Simulation summary

## C2H8Cl3MnN in P21/c, #14
r²SCAN+rVV10 results
electron effective mass at 2° from the c axis: 17 m₀

## AlZnAg2F7 in Imma, #74
DFT (r2SCAN) results
me* along a: 0.53 m₀
me*[010]: 0.55 m₀
electron effective mass along the c axis: 0.55 m₀

## Ca3DyAs3 in Cc
r²SCAN+rVV10 results
CB effective mass me* at 13° from the a* direction: 1.3 m₀
me*[010]: 1.3 m₀
electron effective mass at 13° from the c axis: 2.1 m₀

## W2GdTlO8 in P-3m1, #164
DFT (r2SCAN) results
ab-plane effective electron mass: 0.98 m₀
electron effective mass along the c axis: 29 m₀

## C18H10FeN4 in P-1
r²SCAN+rVV10 results
electron effective mass at 20° from the c axis: 17 m₀
me* (12° from [1−10]): 26 m₀

## yttrium titanium tantalate (YTiTaO6) in P21/c, #14
DFT (r2SCAN) results
me* (9° from [100]): 3.5 m₀
electron effective mass me* at 9° from the (001) normal: 10 m₀

## PaNa2Br6 in P-31c, #163
r²SCAN+rVV10 results
electron effective mass along the c axis: 42 m₀

## Rb2KAlP2 in Ibam
r²SCAN+rVV10 results
me* along a: 0.21 m₀
me*[010]: 0.26 m₀
electron effective mass along the c axis: 0.31 m₀

## RaPb3F8 in I4/mmm
DFT (r2SCAN) results
ab-plane effective electron mass: 2.7 m₀
electron effective mass along the c axis: 0.86 m₀

## vanadium(III) metaphosphate (VP3O9) in P212121, #19
r²SCAN+U results
electron effective mass along the c axis: 16 m₀
me*[010]: 22 m₀
me* along a: 48 m₀

## SrRbH2F in P4/mmm, #123
DFT (r2SCAN) results
ab-plane effective electron mass: 0.45 m₀
electron effective mass along the c axis: 0.72 m₀

## Y6Sr7F31 in R3, #146
DFT (r2SCAN) results
ab-plane effective electron mass: 1.6 m₀
electron effective mass along the c axis: 2.0 m₀

## C15H17N3O2S in P-1, #2
r²SCAN+rVV10 results
electron effective mass m* along a direction tilted 20° from the reciprocal axis b*: 1.1 m₀
CB effective mass me* at 6° from the a* direction: 2.8 m₀
electron effective mass at 19° from the c axis: 3.5 m₀

## SrAl2GeO6 in C2/c
DFT (r2SCAN) results
me* (7° from [101]): 0.43 m₀
me*[010]: 0.46 m₀
electron effective mass at 21° from the c axis: 0.47 m₀

## Mn2ZrF8 in I-4
r²SCAN+U results
ab-plane effective electron mass: 26 m₀

## AlNiY3S7 in P63, #173
DFT (r2SCAN) results
ab-plane effective electron mass: 7.9 m₀
electron effective mass along the c axis: 5.6 m₀

## YAgNiF6 in P-31c
r²SCAN+U results
ab-plane effective electron mass: 0.58 m₀
electron effective mass along the c axis: 0.60 m₀

## Tl(NH3)2Br in C2/c
r²SCAN+rVV10 results
me* along a: 0.73 m₀
me*[010]: 0.78 m₀
conduction-band effective mass normal to the (001) plane: 1.1 m₀

## Ba2AtBrF2 in P4mm, #99
r²SCAN+rVV10 results
ab-plane effective electron mass: 0.40 m₀
electron effective mass along the c axis: 1.1 m₀

## CH6N2OS in P21/c, #14
r²SCAN+rVV10 results
me* (19° from [10−1]): 1.9 m₀
me* (3° from [101]): 2.1 m₀
me*[010]: 3.5 m₀

## C20H24Cl4N6Zn2 in P-1, #2
r²SCAN+rVV10 results
CB effective mass me* at 20° from the a* direction: 2.8 m₀
me* at 20° from b: 6.0 m₀

## AgCeRbSe3 in Cmcm, #63
r²SCAN+rVV10 results
me* along a: 43 m₀

## Pa2MnZnO8 in C2, #5
DFT (r2SCAN) results
me* (3° from [10−1]): 2.5 m₀
me*[010]: 5.3 m₀
me* (19° from [101]): 15 m₀

## Mn2SiF8 in C2/m, #12
r²SCAN+U results
me* (27° from [101]): 0.53 m₀
me*[010]: 0.55 m₀
me* (12° from [10−1]): 0.57 m₀